Calculated properties

Calculations on Pnma MoO3(100) on Fm-3m MgO(100) with r²SCAN+rVV10 with HSE06 band edges yield a VBM of MoO3 relative to MgO of -1.49 eV and a CBM of MoO3 relative to MgO of -4.97 eV. With G0W0@r²SCAN, we obtain for TiV2MoO10 (P21) a calculated direct–fundamental quasiparticle gap difference (G₀W₀, electron–hole interaction neglected) of 0.13 eV. Calculations on SrCu2Ge2 (I4/mmm) with r²SCAN (remark: metallic, and in good metals electrons carry most of the heat) yield an electronic thermal conductivity LσT at 300 K (Wiedemann–Franz) of 66 W/(m·K), a K/μ of 1.68, a P-wave velocity V_P of 4.72 km/s, a transverse sound velocity of 2.72 km/s, an average speed of sound of 3.02 km/s, a Θ_D of 340 K and a minimum phonon thermal conductivity of 0.81 W/(m·K). Calculations on YAg2Si2 (I4/mmm) with r²SCAN yield a C11 of 171 GPa, a C12 of 67.2 GPa, a C13 of 74.3 GPa, a C33 of 181 GPa, a C44 of 70.1 GPa and a C66 of 53.5 GPa. Calculations on Pb4SSe2Te (R3m) with LDA yield a wavenumber of the lowest-lying optical phonon at the Brillouin zone centre (negative if imaginary) of 32.17 cm^-1. Calculations on LaGa3O6 (C2/c) (wavelength: 213, thickness: 1200, diameter: 40, bias: 3, gap: HSE06, bands: semilocal) with AMSET (on r²SCAN's bands) yield an electron drift mobility in the photodiode of 90.9 cm²/(V s) and a hole mobility in the photodiode of 2.4 cm²/(V s). Calculations on CaNdB12 (Fm-3m) with r²SCAN, from the optical spectrum yield a plasma frequency ω_p of the free electrons of 4.17 eV. Calculations on a DyH2 (111) (Fm-3m)/Rh (111) (Fm-3m) stack with r²SCAN+rVV10 yield a work of separation (WoS) of 3.36 J m-2, a minimum atom–atom distance between film and substrate of 1.70 angstrom and a ΔΦ (DyH2 relative to Rh) of -2.26 eV. Calculations on Ca3MgGe6 (Pm) with GGA-PBEsol yield an E_f of -0.25 eV atom⁻¹. Calculations on interstitial Zn in MgZn2S3 (Imm2) with r²SCAN with HSE06 band edges yield a number of unpaired electrons per defect of charge +2 of 0.00, a number of unpaired electrons per defect of charge +1 of 1 and a number of unpaired electrons per defect of charge 0 of 0.00. With r²SCAN, we obtain for Ca2Rh3ZnGe4 (P-4m2) an E_f of -0.63 eV atom⁻¹. Calculations on Fe6CoRh5 (Immm) with r²SCAN yield a Fe 3d electron count per atom (filled states) of 6.5, a barycentre of the filled part of the Fe 3d band referenced to the Fermi energy of -3.97 eV, a Co 3d electron count per atom (filled states) of 7.8, a barycentre of the filled part of the Co 3d band referenced to the Fermi energy of -3.01 eV, a Rh 4d electron count per atom (filled states) of 8.4 and a barycentre of the filled part of the Rh 4d band referenced to the Fermi energy of -3.41 eV. Calculations on Mn2IrPt9 (P4/mmm) with r²SCAN yield a bulk modulus K of 244 GPa. Calculations on Cs2MgPb (Cmcm) with GGA-PBEsol yield a volume per atom of 46.6 A^3/atom. Calculations on C4H9NaO7 (P-1) with r²SCAN+rVV10 yield a V_zz(Na) of -0.44 ×10²¹ V/m², an electric field gradient asymmetry η at the sodium nucleus of 0.35, a Na NQCC (absolute value) of 1.12 MHz and a highest pure quadrupole resonance frequency of sodium of 0.571 MHz. With r²SCAN, we obtain for the (111) surface of Sc16InGe7Se32 (P-43m) a surface energy of 0.47 J m-2. With r²SCAN+DMFT at 600 K with a fixed double counting, we obtain for ZrMnSi2 (Pbam) a magnetic-ion PDOS normalized to the total DOS at the poorer DMFT gap edge (0 when the gap is absent or determined by a wide band) of 0.00 %. With r²SCAN, we obtain for Ag5Zn (P4/mmm) an imaginary part of the dielectric constant due to interband transitions at 0.5 eV of 43, an imaginary part of the dielectric constant due to interband transitions at 0.75 eV of 34, an imaginary part of the dielectric constant due to interband transitions at 1 eV of 9.4, an imaginary part of the dielectric constant due to interband transitions at 1.25 eV of 6.4, an imaginary part of the dielectric constant due to interband transitions at 1.5 eV of 6.2 and an imaginary part of the dielectric constant due to interband transitions at 2 eV of 1.9. With r²SCAN+rVV10, we obtain for the (111) face of rock salt indium monotelluride (top layer a half-occupied layer of In, then Te) a mean of the two principal surface stresses (tension positive) of 0.8 N/m. With r²SCAN, we obtain for CsLiSO3·2H2O (Cm) a first-order pressure coefficient of the electronic gap of 166 meV/GPa, a calculated slope of E_g versus the natural logarithm of volume of -4.29 eV, a calculated a_V (lowest direct gap) of -2.15 eV and a bulk modulus (K) of 25.9 GPa. Calculations on Ta8AlGaGe2 (P422) (-2.4% biaxial strain in the (001) plane) with GGA-PBEsol yield a wavenumber of the lowest-lying optical phonon at the Brillouin zone centre (negative if imaginary) of 90.35 cm^-1. With r²SCAN, we obtain for Mg2TiB6 (P6/mmm) an E_f of -0.47 eV atom⁻¹. Calculations on an electron trapped by its own lattice distortion in UO2Cl2 (uranyl chloride) (Pnma) with r²SCAN yield a polaron self-trapping energy of 0.50 eV, an energy level below the conduction band minimum of 1.07 eV, a strain energy of the distorted lattice of 0.57 eV and a migration barrier of 0.12 eV. Calculations on CaPdAlSi2 (I-4m2) with r²SCAN yield a density ρ of 4.35 g/cm3, an energy above the convex hull of competing phases of -5 meV per atom, a cohesive energy of the solid of 4.48 eV atom⁻¹ and a density of states at the Fermi energy of 0.21 per eV per atom. With Boltzmann equation in r²SCAN, we obtain for Cs2Li2SnO4 (P-1) (temperature: 300) a r2SCAN direction-averaged lattice thermal conductivity κ_L at 300 K of 0.86 W/(m·K), a κ_lat along the lowest-conductivity axis (T = 300 K, BTE, r²SCAN) of 0.74 W/(m·K), a ratio of largest to smallest principal lattice thermal conductivity at 300 K from the phonon Boltzmann equation at the r²SCAN level of 1.32, a mean ratio of phonon line width to phonon frequency at 300 K (DFT-BTE, r2SCAN) of 5.60 % and a r2SCAN BTE coherent share of κ_lat at 300 K of 33.00 %. With r²SCAN, we obtain for CoCu3Al3 (R3m) a density of electronic states g(E) within roughly 0.2 eV on either side of the Fermi level of 0.427 states/eV per atom, a spin polarisation in the vicinity of the Fermi level of -35.07 % and a largest on-site spin moment of 1.139 μB. With r²SCAN, we obtain for TiIr (Cmmm) a closest Ti–Ir contact distance of 2.66 angstrom. Calculations on Ru2Ir3 (P21/m) with r²SCAN yield an imaginary part of the dielectric constant due to interband transitions at 0.5 eV of 89, an imaginary part of the dielectric constant due to interband transitions at 0.75 eV of 51, an imaginary part of the dielectric constant due to interband transitions at 1 eV of 40, an imaginary part of the dielectric constant due to interband transitions at 1.25 eV of 44, an imaginary part of the dielectric constant due to interband transitions at 1.5 eV of 37 and an imaginary part of the dielectric constant due to interband transitions at 2 eV of 38. With r²SCAN, we obtain for HfZr3Sn2 (P-4m2) a bulk modulus K of 108 GPa. With r²SCAN, we obtain for BaSc2As2O (P4/mmm) an imaginary part of the dielectric constant due to interband transitions at 0.5 eV of 1.8, an imaginary part of the dielectric constant due to interband transitions at 0.75 eV of 2.9, an imaginary part of the dielectric constant due to interband transitions at 1 eV of 3.7, an imaginary part of the dielectric constant due to interband transitions at 1.25 eV of 4.0, an imaginary part of the dielectric constant due to interband transitions at 1.5 eV of 5.2 and an imaginary part of the dielectric constant due to interband transitions at 2 eV of 5.2. Calculations on C6H8CaN2O8S2 (P-1) with r²SCAN+rVV10 yield a C11 of 30.7 GPa, a C12 of 19.6 GPa, a C13 of 20.4 GPa, a C22 of 45.9 GPa, a C23 of 33.6 GPa and a C33 of 81.9 GPa. With r²SCAN, we obtain for calciotantite (CaTa4O11) a C11 of 240 GPa, a C12 of 198 GPa, a C13 of 111 GPa, a C33 of 386 GPa and a C44 of 91.0 GPa.